Simulation summary

Within r²SCAN, orthorhombic La2MnNi2 (Immm, orthorhombic) is found to have a ⟨V_Bader⟩(La) of 23.4 Å^3, a ⟨V_Bader⟩(Mn) of 18.7 Å^3 and a ⟨V_Bader⟩(Ni) of 19.4 Å^3.
Within r2SCAN+U and PBEsol+U, Ca3Mn2Si3O12 (I41/a) is found to have a vibrational frequency with the highest IR intensity of 812 1/cm, an IIR of the strongest band of 2969 km/mol, a total IR intensity of 16744 km/mol and a highest longitudinal-optic (LO) polar mode frequency of 977 1/cm.
monoclinic Sr2Cu(AsO4)2 (C2/m, monoclinic) was studied in r²SCAN, where its heat of formation equals -2.04 eV per atom.
LiAcOTe (P4/nmm) was studied in r²SCAN, where its calculated smallest same-k valence-to-conduction gap with SOC equals 2.56 eV.
rhombohedral K3In3RuO8 (R-3m, rhombohedral) was studied in r²SCAN, where its heat of formation equals -1.68 eV per atom.
Within HSE06 with spin–orbit coupling, ZnS0.3125Te0.6875/Hg0.125Zn0.6875Cd0.0625Mg0.125S0.9375Se0.0625 on GaAs(001) is found to have a barrier height for electrons going from ZnS0.3125Te0.6875 to Hg0.125Zn0.6875Cd0.0625Mg0.125S0.9375Se0.0625 of -0.523 eV, a barrier height for holes going from ZnS0.3125Te0.6875 to Hg0.125Zn0.6875Cd0.0625Mg0.125S0.9375Se0.0625 of 1.38 eV, a calculated band gap of ZnS0.3125Te0.6875 of 1.68 eV and a calculated band gap of Hg0.125Zn0.6875Cd0.0625Mg0.125S0.9375Se0.0625 of 2.54 eV.
tetragonal Sc3Co2Ag (P4/mmm, tetragonal) was studied in r²SCAN, where its PDOS(EF) of scandium 3d orbitals per eV per atom of Sc equals 0.42, its PDOS(EF) of cobalt 3d orbitals per eV per atom of Co equals 0.15 and its PDOS(EF) of silver 4d orbitals per eV per atom of Ag equals 0.045.
Within r2SCAN+rVV10, rhombohedral KAu3SnSi2Te6 (R3, rhombohedral) is found to have a bulk elastic modulus of 18 GPa.
rhombohedral Ru2O3F3 (R-3, rhombohedral) was studied in r²SCAN, where its mean phonon frequency ⟨ω⟩ for Ru atoms equals 259 1/cm, its mean phonon frequency ⟨ω⟩ for O atoms equals 447 1/cm and its mean phonon frequency ⟨ω⟩ for F atoms equals 300 1/cm.
Within r²SCAN, Li2B6O9F2 (Cc) is found to have a vibrational frequency with the highest IR intensity of 1386 1/cm, an IIR of the strongest band of 1377 km/mol, a total IR intensity of 15120 km/mol and a highest longitudinal-optic (LO) polar mode frequency of 1576 1/cm.
orthorhombic CoIrGe (Pnma, orthorhombic) was studied in r²SCAN, where its shortest Co–Ge distance equals 2.46 Å and its shortest Ir–Ge distance equals 2.48 Å.
orthorhombic TiMo4Ga2 (Pmm2, orthorhombic) was studied in r²SCAN, where its V/N equals 15.2 A^3/atom.